{"compound": "calcium chloride", "space_group": "P4₂/mnm", "system": "n-type conduction", "method": "r²SCAN with spin–orbit coupling", "highest power factor over relaxation time (300 K) [×10¹⁰ W/(m K² s)]": 8.4, "highest power factor over relaxation time (600 K) [×10¹⁰ W/(m K² s)]": 32, "highest power factor over relaxation time (900 K) [×10¹⁰ W/(m K² s)]": 57}